Simulation summary

Task: estimate the the study of adsorption in HSE06+D4 (starting from r2SCAN's structures) result for the CuPt-ordered Ga₀.₅Al₀.₅As(112̄0) surface.
Answer: energy of adsorption of CO from the D4-corrected HSE06 hybrid functional -0.70 eV

Q: What does the study of adsorption in HSE06+D4 (starting from r2SCAN+rVV10's structures) give for a (001) slab of orthorhombic copper tetracyanonickelate (CuNi(CN)₄) in Cmcm?
A: The energy of adsorption of CO from the D4-corrected HSE06 hybrid functional is -0.17 eV.